Calculated properties

K$_2$Cu$_9$S$_6$ (Pmm2, No. 25)
functional: r2SCAN meta-GGA
cell volume V (17 atoms): 308.4 Å³

WMoS$_3$Se (P3m1, No. 156)
functional: GFN1-xTB (tight binding)
remark: doubtful: it relaxed to a cell whose proportions differ from the given one's by over 8%
volume of the unit cell: 106.4 Å³
number of formula units Z: 1

ScNbFeSi$_2$ (C2/m, No. 12)
functional: r2SCAN meta-GGA
unit cell volume: 302.5 Å³
number of atoms in the cell: 20

Ta$_2$WAl (P4/mmm, No. 123)
functional: SCAN
volume of the unit cell: 65.77 Å³
number of atoms in the cell: 4
volume per atom: 16.44 Å³

Ba$_3$Mg$_4$Au$_4$ (Immm, No. 71)
functional: r2SCAN meta-GGA
volume of the unit cell (Z = 2): 598.2 Å³

In$_2$PSb (R3m, No. 160)
functional: MACE-MPA-0 (machine-learned potential)
unit cell volume (hexagonal axes): 374.4 Å³
number of formula units Z: 3

ordered CuSn$_{0.5}$Si$_{0.5}$As$_2$ (I$\bar{4}$2m, No. 121)
functional: GGA-PBEsol
unit cell volume (16 atoms): 346.4 Å³
volume per atom: 21.65 Å³

Sn$_2$PtS$_3$Te$_3$ (P3m1, No. 156)
functional: optB88-vdW
cell volume: 239.1 Å³
number of atoms in the cell: 9
volume per atom: 26.56 Å³

MgZnS2 (Cmmm)
functional: HSE06 hybrid DFT
conventional cell volume: 358.2 Å³
number of formula units Z: 4

Sc2STeSe (No. 10)
functional: r2SCAN+rVV10
unit cell volume: 246.4 Å³
number of atoms in the cell: 10

Cr4AlGa (P4/nmm)
functional: GGA-PBEsol
volume of the unit cell: 145.7 Å³
number of formula units Z: 2
volume per atom: 12.14 Å³

ordered LaOBr$_{0.5}$Cl$_{0.5}$ (P4mm, No. 99)
functional: r2SCAN meta-GGA
cell volume (6 atoms): 124.4 Å³
volume per atom: 20.74 Å³

K$_2$CaMnV$_2$O$_8$ (P$\bar{3}$m1, No. 164)
functional: HSE06 hybrid DFT
unit cell volume: 196.3 Å³
number of atoms in the cell: 14

Sc$_2$InAlO$_6$ (R3, No. 146)
functional: GGA-PBE
unit cell volume (hexagonal axes): 338.4 Å³
number of formula units Z: 3

AuCuIn$_2$ (P$\bar{3}$m1, No. 164)
functional: PET-MAD-S 1.6 (machine-learned potential)
unit cell volume (Z = 1): 81.96 Å³

Au$_2$GeS$_3$ (Cc, No. 9)
functional: vdW-DF3-opt1
unit cell volume: 520.0 Å³
number of atoms in the cell: 24

Li$_4$GdTcO$_6$ (C2, No. 5)
functional: r2SCAN meta-GGA
cell volume: 254.6 Å³
number of formula units Z: 2
volume per atom: 10.61 Å³

Ba2GaO3 (P21)
functional: r2SCAN meta-GGA
conventional cell volume (Z = 4): 459.1 Å³

Ta$_4$CuC (Pm, No. 6)
functional: r2SCAN meta-GGA
cell volume: 1164 Å³
number of formula units Z: 13

Sc$_4$Co$_2$NiZn (R$\bar{3}$m, No. 166)
functional: HSE06 hybrid DFT
conventional cell volume (hexagonal axes, 24 atoms): 382.9 Å³

Ti$_2$PdAuGa$_4$ (Amm2, No. 38)
functional: r2SCAN meta-GGA
volume of the unit cell (Z = 2): 257.8 Å³

FeMo$_3$O$_6$ (R3, No. 146)
functional: r2SCAN+U
cell volume V (hexagonal axes, Z = 3): 347.1 Å³
volume per atom: 11.57 Å³

RuCu$_2$Al (Fm$\bar{3}$m, No. 225)
functional: PET-OMat-S (machine-learned potential)
unit cell volume (Z = 4): 207.5 Å³

C$_9$H$_5$O$_5$Re (P$\bar{1}$, No. 2)
functional: r2SCAN+rVV10
conventional cell volume: 461.2 Å³
number of atoms in the cell: 40

Nb$_8$CuAg$_3$ (I4mm, No. 107)
functional: PET-OMAD-S (machine-learned potential)
cell volume: 406.1 Å³
number of atoms in the cell: 24
volume per atom: 16.92 Å³

Cu$_2$CdGeTe$_4$ (I$\bar{4}$2m, No. 121)
functional: r2SCAN+rVV10
unit cell volume (16 atoms): 450.7 Å³

Mn$_3$Co (P6$_3$/mmc, No. 194)
functional: GGA-PBEsol
cell volume V: 81.86 Å³
number of atoms in the cell: 8

MgCdSe2 (R-3m)
functional: revPBE
unit cell volume (hexagonal axes): 278.7 Å³
number of atoms in the cell: 12
volume per atom: 23.23 Å³

SiH (P$\bar{3}$m1, No. 164)
functional: HSE06+D3
volume of the conventional unit cell (4 atoms): 61.52 Å³

MnRh$_6$Zn$_5$ (Cmmm, No. 65)
functional: r2SCAN meta-GGA
cell volume V (24 atoms): 320.4 Å³

Sc$_2$Ga$_4$O$_9$ (C2/m, No. 12)
functional: HSE06 hybrid DFT
volume of the conventional unit cell (60 atoms): 681.6 Å³
volume per atom: 11.36 Å³

BaAg$_2$SnS$_4$ (P3$_1$21, No. 152)
functional: r2SCAN meta-GGA
unit cell volume: 626.2 Å³
number of formula units Z: 3